First-principles data

Within r²SCAN, monoclinic Ag₇Te₂S₂ (C2/m, no. 12) is found to have a CIE 1976 lightness of 60, an a* of 1, a CIE b* of -6 and a CIELAB chroma C* of 6.
Within r²SCAN, Cu3TiTe2S2 (Cmm2) is found to have a CIE 1976 lightness of 63, an a* of -9, a CIE b* of -2 and a CIELAB chroma C* of 9.
rhombohedral AcMg₄In₂ (R-3m, no. 166) was studied in r²SCAN, where its CIE 1976 lightness equals 84, its a* equals 0.00, its CIE b* equals -2 and its CIELAB chroma C* equals 2.
trigonal Ba₂PtBi₆ (P-3m1, no. 164) was studied in r2SCAN+rVV10, where its CIE 1976 lightness equals 83, its a* equals 1, its CIE b* equals 6 and its CIELAB chroma C* equals 6.
Within r²SCAN, NbCo4Ga (F-43m) is found to have a CIE 1976 lightness of 80, an a* of 3, a CIE b* of 2 and a CIELAB chroma C* of 3.
Sr2Pd6BiSb (C2/m) was studied in r²SCAN, where its CIE 1976 lightness equals 77, its a* equals 1, its CIE b* equals 1 and its CIELAB chroma C* equals 1.
Mg2GaAl (P21/m) was studied in r²SCAN, where its CIE 1976 lightness equals 87, its a* equals -2, its CIE b* equals -4 and its CIELAB chroma C* equals 5.
orthorhombic Ag₅Au₂Al (Pbam, no. 55) was studied in r²SCAN, where its CIE 1976 lightness equals 92, its a* equals 0.00, its CIE b* equals 4 and its CIELAB chroma C* equals 4.
Within r²SCAN, tetragonal CrCo₂GaC (P4/mmm, no. 123) is found to have a CIE 1976 lightness of 74, an a* of 4, a CIE b* of 4 and a CIELAB chroma C* of 5.
Within r²SCAN, tetragonal YMg₂Ga₉ (P4/mmm, no. 123) is found to have a CIE 1976 lightness of 93, an a* of 0.00, a CIE b* of 1 and a CIELAB chroma C* of 1.
Within r²SCAN, monoclinic Ca₃Ag₂Ge₄ (C2/m, no. 12) is found to have a CIE 1976 lightness of 71, an a* of 3, a CIE b* of -2 and a CIELAB chroma C* of 4.
hexagonal CaNb₃S₆ (P6₃22, no. 182) was studied in r²SCAN, where its CIE 1976 lightness equals 66, its a* equals -2, its CIE b* equals -4 and its CIELAB chroma C* equals 5.